compound & space group & method & remark & net moment [μB/formula unit] \\
\hline
Th$_7$Ge$_2$Si$_{11}$ & Pm & r2SCAN meta-GGA & - & 0.00 \\
NiRhP & P4/nmm & r2SCAN meta-GGA & - & 0.00 \\
Cd(NH3)2Cl2 & Cmm2 & r2SCAN+rVV10 & - & 0.00 \\
Si$_4$O$_7$S$_2$ & C2 & r2SCAN meta-GGA & - & 0.00 \\
Ca$_3$AuSi$_4$ & P$\bar{6}$ & r2SCAN meta-GGA & - & 0.00 \\
CaSnF$_6$ & Fm$\bar{3}$m & r2SCAN+rVV10 & - & 0.00 \\
RbTlCuBr$_6$ & P1 & r2SCAN+U+rVV10 & - & 0.00 \\
Re$_4$IrN & P$\bar{6}$m2 & r2SCAN meta-GGA & - & 0.00 \\
KCaMnCl$_6$ & C2/c & r2SCAN+U+rVV10 & - & 4.00 \\
Tc5ZnGa3Si6 & P-1 & r2SCAN meta-GGA & - & 0.00 \\
Mn6PbGaC2 & P4/mmm & GGA-PBE & another spin order may be lower & 8.86 \\
SrLa$_2$As$_2$ & P4/mbm & r2SCAN+rVV10 & - & 0.00 \\
In$_2$VTe$_4$ & P$\bar{3}$m1 & r2SCAN+rVV10 & the magnetic order is undecided & 0.00 \\
Pr$_2$AgAu & P2$_1$/m & r2SCAN meta-GGA & 4f moments left out & 0.00 \\
Co$_5$Pt$_2$ & C2/m & r2SCAN meta-GGA & - & 10.31 \\
inverse Heusler Fe$_2$CoSi & F$\bar{4}$3m & r2SCAN meta-GGA & - & 5.25 \\
Ru$_3$Sn$_7$ & Im$\bar{3}$m & GGA-PBE & - & 0.00 \\
V$_4$MnFe$_2$ & P4/mmm & r2SCAN meta-GGA & - & 0.00 \\
Sc$_2$TlP & R$\bar{3}$m & HSE06 hybrid DFT & - & 0.00 \\
stannite-type Cu$_2$ZnSnSe$_4$ & - & HSE06 hybrid DFT & - & 0.00 \\
Ba$_2$Sc$_2$O$_5$ & Pbam & r2SCAN+rVV10 & - & 0.00 \\
Ni$_2$Pd$_9$Bi & P4/mmm & r2SCAN meta-GGA & - & 3.97 \\
cubic UN & - & DFT-LDA & - & 0.94 \\
Cs$_2$NdDySe$_2$S$_2$ & Pm & r2SCAN+rVV10 & 4f moments left out & 0.00 \\
AlV$_2$N$_3$ & R$\bar{3}$m & r2SCAN meta-GGA & - & 0.00 \\
TbSF & P4/nmm & GGA-PBEsol & other calculations of this phase find no net moment & 6.0 \\
Li$_4$RhGe & Immm & r2SCAN meta-GGA & - & 0.00 \\
Li$_2$GeO$_3$ & Cmc2$_1$ & r2SCAN+rVV10 & - & 0.00 \\
Lu$_2$CoO$_4$ & Pnma & PBE+U & - & 0.00 \\
Cs$_4$K$_2$(O$_2$)$_3$ & Immm & r2SCAN meta-GGA & - & 0.00 \\
RbNb(PO4)2 & C2/c & r2SCAN meta-GGA & - & 0.00 \\
WFeCo4 & F-43m & GGA-PBEsol & another spin order may be lower & 5.02 \\